First-principles data

formula; method; work of separation W_sep [J m-2]; shortest nearest-neighbour distance across the interface [Å]; interfacial dipole energy [eV]
RbYS₂ (0001) [R3̄m] grown on SrF₂ (111) [Fm3̄m]; r²SCAN+rVV10; 0.209; 3.01; -0.403